First-principles data

Ag2 Si1 Te3 (P2_1/c) by r2SCAN+rVV10 shifted to the HSE06 gap -> long-wavelength index of refraction 3.12, ion-clamped dielectric constant 9.74, index of refraction n for 589 nm light 3.78, Δn (long-wavelength limit) 0.076, birefringence at a wavelength of 589 nm 0.270, absorption threshold for vertical transitions at α = 1 μm⁻¹ 1.40 eV
LaTiTa3O11 (C2) by r²SCAN -> E_above_hull 0.0 meV/atom, E_coh per atom 7.30 eV/atom, crystal density 7.31 g/cm3, formation energy per atom including spin-orbit coupling -3.316 eV/atom
B1 Nb1 Ru3 (Pm-3m) by rev-vdW-DF2 -> lowest zone-centre optic mode frequency (negative when imaginary) 83.95 1/cm
Se6 Ti3 Zr1 (R-3) by r²SCAN -> elastic tensor component C11 104 GPa, elastic tensor component C12 24.0 GPa, elastic tensor component C13 37.4 GPa, elastic tensor component C33 115 GPa, elastic tensor component C44 51.1 GPa, elastic tensor component C14 -0.1 GPa
Be2 P2 Sr1 (I4/mmm), neutral P-on-Be antisite (P_{Be}), relative to the pure elements, supercell of 25 atoms by PET-MAD-S 1.6 (machine-learned potential) -> E_form 3.50 eV
Br6 Ce1 Na2 (R-3) by r2SCAN+rVV10 shifted to the HSE06 gap -> refractive index for 589 nm light polarised normal to the c axis 2.02, refractive index along the c axis at 589 nm 2.00
F6 Pd1 Ra1 (R-3m) by r²SCAN -> volume 15.3 Å3/atom
LuNiPb (P63mc), at 8 GPa by r²SCAN -> volumetric strain -7.745 %
SrCa5Se6 (C2/m) by r2SCAN+rVV10 -> E_above_hull 8 meV/atom, E_coh per atom 4.77 eV/atom, crystal density 3.97 g/cm3
Cl6 Fe1 Fr2 Na1 (Fm-3m) by GGA-PBEsol -> volume 27.6 Å3/atom
P10 Zn7 (Fdd2), P vacancy defect (Vac_{P}), 16b lattice site, (x, y, z) = (0.04, 0.44, 0.86), growth limit where this defect forms most easily by r2SCAN with HSE06 band edges (remark: further charges may be stable) -> formation energy for E_F in the middle of the band gap 1.43 eV
La3CuAg2 (P4/mmm) by r²SCAN -> interband contribution to ε_2 at 0.5 eV 43, interband contribution to ε_2 at 0.75 eV 29, interband contribution to ε_2 at 1 eV 21, interband contribution to ε_2 at 1.25 eV 18, interband contribution to ε_2 at 1.5 eV 16, interband contribution to ε_2 at 2 eV 12
As1 F6 Na3 (P2_1/c) by r²SCAN -> E_above_hull 69 meV/atom, E_coh per atom 3.76 eV/atom, crystal density 3.26 g/cm3
Co1 Nb2 Si2 (Immm) by r²SCAN -> partial DOS of Nb 4d states at E_F per eV and Nb atom 0.66, partial DOS of Co 3d states at E_F per eV and Co atom 1.15, partial DOS of Si 3p states at E_F per eV and Si atom 0.12
RbH4Cl (Pmmn) by r²SCAN -> V_zz at the Rb nucleus -3.47 ×10²¹ V/m², η_Q(Rb) 0.93, absolute value of the nuclear quadrupole coupling constant of rubidium 11.2 MHz, highest ν_NQR(Rb) 6.35 MHz, V_zz at the Cl nucleus 0.056 ×10²¹ V/m², η_Q(Cl) 0.57
Fe (Fm-3m), under uniaxial strain of +1.5% in the [111] direction by HSE06 (remark: doubtful) -> max. atomic spin moment m_s 2.752 μ_B [experimental value: unstrained Fe (fcc, Fm-3m): ordered moment 0.7 μB (for Fe, metastable fcc phase)]
ScTiFe4 (F-43m) by SevenNet-0 (machine-learned potential) (remark: without LO-TO splitting) -> highest-frequency Γ mode without LO–TO splitting 350 1/cm
Mo1 O4 Zn1 (I4_1/a) by GGA-PBEsol -> direction-averaged hole mass m_h (harmonic mean) 3.131 mₑ, highest Gamma-point phonon wavenumber of the calculated cell 849.4 1/cm
C11H16N2O3 (P-1) by r2SCAN+rVV10 -> avg. Bader charge (C) 0.47 e, avg. Bader charge (H) 0.07 e, avg. Bader charge (O) -1.22 e, avg. Bader charge (N) -1.32 e
O3 Sn1 Zr1 (P4mm), under uniaxial strain of +0.5% in the [110] direction by WC -> computed direct gap E_g,dir 2.068 eV
Ba4 In2 P1 (I4/mmm) by r²SCAN -> local magnetic moment on In 0.13 μ_B
rhombohedral LaAlO3(01-12) grown on SrBi2Ta2O9(100) by r2SCAN+rVV10 -> shortest film–substrate distance 2.13 Å
CaGd2O4 (Fd-3m) by r²SCAN -> Gd 5d electron count per atom (filled states) 1.2, occupied Gd 5d band centre relative to the VBM -2.05 eV, Gd 4f electron count per atom (filled states) 7.1, occupied Gd 4f band centre relative to the VBM -1.97 eV, O 2p electron count per atom (filled states) 5.0, occupied O 2p band centre relative to the VBM -1.55 eV
Ca1 Cu2 Mg3 (P6/mmm) by r²SCAN -> lightness (L*) 91, CIELAB a* -1, b* coordinate in CIELAB colour space 8, chroma C* 8
Cr1 Ga1 La3 S7 (P6_3) by r²SCAN -> crystal density 4.60 g/cm3
BaSrGe (F-43m) by LDA -> B_0 27 GPa
AlBNP (P3m1), -1.5% biaxial strain in the (0001) plane by r²SCAN -> strain energy per atom 7.909 meV/atom, mean in-plane stress σ_∥ (positive = tensile) -7.371 GPa
Ag2 S2 Se1 Te1 (Cc) by r2SCAN+rVV10 and r2SCAN -> hole Fröhlich parameter α_h 1.25, stabilisation energy of the hole polaron 25 meV, polaron mass for holes 1.4 mₑ, averaged LO-phonon energy E_LO 19 meV
Ca2Ag3Zn5 (P-4m2) by r²SCAN -> R(450 nm) 74 %, R(550 nm) 82 %, R(633 nm) 83 %, R(650 nm) 83 %
As2 Cd1 (P2_1/c) by r2SCAN+rVV10 -> Pugh's ductility index (B/G) 2.49, longitudinal acoustic velocity 3.79 km/s, transverse acoustic velocity 1.94 km/s, average sound speed v_avg 2.17 km/s, Debye temperature θ_D 215 K, glass limit of κ_lat 0.47 W/m-K
Cd2 Po2 Rb2 S1 (C2/m) by HSE06 -> computed minimum direct band gap 1.68 eV, bandgap calculated with spin–orbit coupling (SOC) 1.06 eV, computed minimum vertical band gap in the presence of SOC 1.06 eV
B6 C1 Li1 (Amm2) by r²SCAN -> elastic tensor component C11 598 GPa, elastic tensor component C12 15.7 GPa, elastic tensor component C13 73.9 GPa, elastic tensor component C22 388 GPa, elastic tensor component C23 60.8 GPa, elastic tensor component C33 588 GPa